CaTaVO6 in Cm; DFT-LDA; calculated energy gap 2.41 eV
IrSiS in P21/c, interstitial H, in the growth that favours it most; r2SCAN with HSE06 band edges (remark: further charges may be stable); formation energy at the VBM for charge state +1 0.80 eV; formation energy at the VBM for charge state 0 2.16 eV; formation energy at the VBM for charge state -1 3.49 eV
Fm-3m BaO(100) on I41/amd TiO2(112); r2SCAN+rVV10; ideal work of separation (W_sep) 0.63 J m⁻²; shortest nearest-neighbor distance across the interface 2.79 Å; dipole potential step across the interface -1.91 eV
La3Zn2Ga3 in Cmcm; r²SCAN; real permittivity ε′ at 633 nm 2.2; imaginary part of the relative permittivity at 633 nm 26